Simulation summary

Hf3S5Te [P31m, No. 157] / r2SCAN+rVV10 / lowest optical phonon at the zone centre (negative if imaginary): 58.38 cm⁻¹
Mo3V2Ti2 [R-3m, No. 166] / DFT (r2SCAN) / shear modulus: 65.1 GPa / Young's modulus: 174 GPa / Poisson ratio: 0.34 / density: 7.53 g/cm³ / hydrostatic bulk modulus: 176 GPa / universal anisotropy index: 0.33
cubic strontium difluoride / PET-OMat, Reuss's bound at 300 K, on a structure that the potential relaxed and DFT didn't / bulk modulus: 60 GPa; vs expt.: bulk modulus = 71.4 GPa (220 K)
MgInAlO4 [Imma] / DFT (LDA) / calculated smallest direct gap: 2.687 eV